| Formula | Symmetry | Case | Method | Remark | Surface energy [J/m2] | measured |
|---|---|---|---|---|---|---|
| Sr3Mg7Ga4 | Immm | (130) surface | r2SCAN | - | 0.76 | - |
| Al3Pt7O6(01-11) | P-3m1, No. 164 | - | r2SCAN | - | 1.60 | - |
| bismuth disulfide (BiS2) | C2/m, No. 12 | (001) facet | r2SCAN+rVV10 | - | 0.31 | - |
| La2AgN | Cmcm | (130) surface | r2SCAN | - | 0.83 | - |
| BaLi2SiS4(110) | I-42m, No. 121 | - | r2SCAN | - | 0.52 | - |
| Rb2As3 | Fmmm | (110) surface | r2SCAN | - | 0.17 | - |
| NaCdBS3 | Cc | (010) surface | r2SCAN+rVV10 | - | 0.65 | - |
| Fe5SiB2(105) | I4/mcm, No. 140 | - | r2SCAN | - | 2.53 | - |
| TaGe | P213 | (201) surface | r2SCAN | - | 2.06 | - |
| GaY3Se2(010) | Immm, No. 71 | 5.7 Å thick film | r2SCAN | - | 0.73 | - |
| Sn4Y5(100) | Pnma, No. 62 | - | r2SCAN | - | 1.08 | - |
| Mo3NbN(001) | P4/nmm, No. 129 | - | r2SCAN | - | 1.40 | - |
| wurtzite indium phosphide(21-30) | - | top layer InP, then InP | r2SCAN+rVV10 | - | 0.78 | InP (F-43m): surface energy 0.86 J/m² ((110) face, fracture surface energy) |
| Sc2AsSe(10-14) | R-3m, No. 166 | top layer Sc2AsSe, then Sc2AsSe | r2SCAN | - | 0.63 | - |
| CdPr3N(110) | Pm-3m, No. 221 | - | r2SCAN | - | 1.03 | - |
| Ba4KB3N6(100) | Im-3m, No. 229 | - | r2SCAN | may be polar | 1.34 | - |
| In3Ni7(010) | C2/m, No. 12 | 3.8 Å thick film | SevenNet-0 (machine-learned potential) | - | 1.27 | - |
| Ca2Zn7Ga | Amm2 | (110) surface | r2SCAN | - | 1.08 | - |
| SnSe3(100) | P21/m, No. 11 | 11.2 Å thick film | PBEsol | - | 0.19 | - |
| NiPr3Te(20-1) | P21/m, No. 11 | NM calculation | r2SCAN+rVV10 | - | 0.87 | - |
| Ba3Al2Si2 | Immm | (011) surface, ending in half a plane of Ba over Ba and Si | r2SCAN | - | 0.78 | - |
| RbAsOF2(001) | P212121, No. 19 | - | r2SCAN | - | 0.33 | - |
| TaRhO4(010) | Cmmm, No. 65 | - | r2SCAN | - | 0.94 | - |
| BeZn2MgO4(102) | I-42m, No. 121 | top layer O, then MgZn2BeO2 | r2SCAN | - | 1.27 | - |
| inverse perovskite SnCa3O(211) | - | - | r2SCAN | - | 0.99 | - |
| PdAg3 | I4/mmm | (213) surface | r2SCAN | - | 1.18 | - |
| LaPS | Pnma | (001) surface | r2SCAN | - | 0.52 | - |
| In3Li8(01-12) | R-3m, No. 166 | - | r2SCAN | - | 0.63 | - |
| IrNaRb2Cl6(11-20) | P-3m1, No. 164 | 7.0 Å thick film | PBEsol | - | 0.14 | - |
| Hf2Sc3N4(101) | C2/m, No. 12 | - | r2SCAN | - | 1.66 | - |
| IrNbSi(311) | F-43m, No. 216 | - | r2SCAN | may be polar | 2.80 | - |
| PtV2Si2(100) | P4/mbm, No. 127 | 12.4 Å thick film | SevenNet-l3i5 (machine-learned potential) | - | 1.32 | - |